DFT results

| compound | symmetry | theory | result |
|---|---|---|---|
| monoclinic RuZrN2 | C2/m, #12 | PBEsol | conventional cell volume (24 atoms) 249.2 Å³ |
| hexagonal KLiSn2Te3 | P63mc, #186 | HSEsol | conventional cell volume 436.7 Å³; number of atoms in the cell 14 |
| tetragonal LiBiO2 | P4/nmm, #129 | LDA | conventional cell volume (8 atoms) 106.8 Å³ |
| Li6FeCl8 Suzuki phase | - | MACE-MPA-0 (machine-learned potential) | conventional cell volume 1112 Å³; number of atoms in the cell 60 |
| trigonal SrGeTeO6 | P312, #149 | r2SCAN | conventional cell volume (Z = 1) 121.5 Å³; volume per atom 13.50 Å³ |
| tetragonal NbTiN2 | P4/mmm, #123 | r2SCAN | conventional cell volume (Z = 1) 41.36 Å³ |
| orthorhombic Ti3Sn | Cmcm, #63 | PET-MAD-S 1.6 (machine-learned potential) | conventional cell volume (16 atoms) 287.6 Å³ |
| monoclinic OsSe6 | P21, #4 | r2SCAN+rVV10 | conventional cell volume 1677 Å³; number of formula units Z 10; volume per atom 23.96 Å³ |
| Cs2PtF6 | Fm-3m | LDA | conventional cell volume (Z = 4) 649.8 Å³ |
| Zn3STeSe | Cc | r2SCAN | conventional cell volume 560.9 Å³; number of atoms in the cell 24 |
| rhombohedral IrPt | R-3m, #166 | PET-OMAD-S (machine-learned potential) | conventional cell volume (hexagonal axes, 6 atoms) 87.15 Å³ |
| orthorhombic K2SiP2 | Ibam, #72 | HSE06 | conventional cell volume 546.0 Å³; number of atoms in the cell 20 |
| cubic LiCuTi4S8 | F-43m, #216 | r2SCAN | conventional cell volume (56 atoms) 1013 Å³ |
| hexagonal YPd3Bi3 | P63/mmc, #194 | r2SCAN+rVV10 | conventional cell volume (14 atoms) 315.6 Å³ |
| monoclinic ZrHfGe2Si2 | C2, #5 | MACE-MPA-0 (machine-learned potential) | conventional cell volume 204.7 Å³; number of atoms in the cell 12 |
| tetragonal Li5AgIn2Al4Se12 | I-4, #82 | r2SCAN | conventional cell volume 1176 Å³; number of formula units Z 2 |
| tetragonal ZrNb4N5 | I4/mmm, #139 | PET-OMat-S (machine-learned potential) | conventional cell volume 226.2 Å³; number of atoms in the cell 20; volume per atom 11.31 Å³ |
| monoclinic Ni3Al4 | C2/m, #12 | EAM (force field) | conventional cell volume 194.6 Å³; number of atoms in the cell 14 |
| InGaSb2 | Pmc21 | PET-MAD-S 1.6 (machine-learned potential) | conventional cell volume 255.1 Å³; number of formula units Z 2 |
| Hf3ZrC2 | R-3m | r2SCAN | conventional cell volume (hexagonal axes) 601.2 Å³; number of formula units Z 6 |
| monoclinic Pd2PtNi3Ge2Si | Pm, #6 | RPBE | conventional cell volume 126.6 Å³; number of formula units Z 1; volume per atom 14.07 Å³ |
| orthorhombic Sr2HfTiO6 | Pmm2, #25 | PBEsol | conventional cell volume 129.1 Å³; number of atoms in the cell 10 |
| Pb5S2Se2Te | C2/m | PET-OMat-S (machine-learned potential) | conventional cell volume 599.2 Å³; number of formula units Z 2; volume per atom 29.96 Å³ |
| hexagonal Zr2N2Te | P63/mmc, #194 | MS-PBEl | conventional cell volume 167.6 Å³; number of formula units Z 2; volume per atom 16.76 Å³ |